First-principles data

BaSr2Ti3O9 in P4/mmm, No. 123, N(O) center (site 4 of 4), 11.1% N substitution by r2SCAN (remark: doubtful: the cell's symmetry or starting geometry may have kept it from a lower structure) -> mean distance from the doped site to its 2 nearest neighbours 2.076 Å